Calculated properties

[r2SCAN+D4] Ga3AlP3Sb (R3m, rhombohedral), (11-20)-oriented surface, 9.9 Å film: computed direct band gap = 1.171 eV
[r2SCAN+rVV10 with HSE06 band edges] Pnma SnS(100) on F-43m GaP(110): conduction band offset ΔEc (positive if lower in GaP) = -0.727 eV
[r2SCAN+rVV10] C11H19ClN2Pd (P-1, triclinic): average electron effective mass = 4.50 m_e
[PBEsol] BaSrCa4SeTe5 (C2/m), 2 + 2 superlattice: formation energy = -1.72 eV atom⁻¹
[r2SCAN] Cr4Ir5Zn (P4/mmm, tetragonal) (remark: metallic, and in good metals electrons carry most of the heat): B/G ratio = 1.86, vl = 5.10 km s⁻¹, transverse elastic wave velocity vt = 2.85 km s⁻¹, mean sound speed = 3.17 km s⁻¹, Debye temperature θD = 396 K, minimum phonon thermal conductivity = 1.1 W m⁻¹ K⁻¹
[r2SCAN+rVV10 and r2SCAN] SiS (Cmc21): longitudinal piezoelectric e constant maximised over direction = 0.38 C/m², maximum longitudinal piezoelectric strain coefficient = 3.5 pC/N, largest piezoelectric shear constant d = 3.9 pC/N, magnitude of the piezoelectric charge constant under hydrostatic pressure = 6.5 pC/N, longitudinal piezoelectric g constant maximised over direction = 26.3 mV m/N, largest squared thickness coupling factor = 1.1 %
[r2SCAN] LaRhIn (P-62m, hexagonal), (11-21)-oriented surface, outermost layer a half-occupied layer of RhIn, subsurface La: vacuum work function = 3.47 eV
[r2SCAN+rVV10] Ca11GaSb9 (Iba2, orthorhombic): splitting of the top two valence bands = 0.00 eV
[r2SCAN+D3(BJ)] CaHN (I4mm, tetragonal), on the lattice of SrHN (remark: without LO-TO splitting): highest Γ-point phonon frequency = 3302 cm^-1
[r2SCAN+rVV10] C11H11N5O4 (P-1): energy above hull (E_hull) = 255 meV/atom, crystal binding energy relative to isolated atoms = 4.95 eV atom⁻¹, mass per unit volume = 1.61 g/cm³
[r2SCAN+rVV10] Sr2HgO2I2 (C2/m, monoclinic): average net Bader charge per Sr atom = 1.59 e, average net Bader charge per Hg atom = 0.78 e, average net Bader charge per O atom = -1.25 e, average net Bader charge per I atom = -0.74 e
[DD-RSH-CAM] CsNa2RhCl6 (R-3, rhombohedral): computed direct band gap = 6.805 eV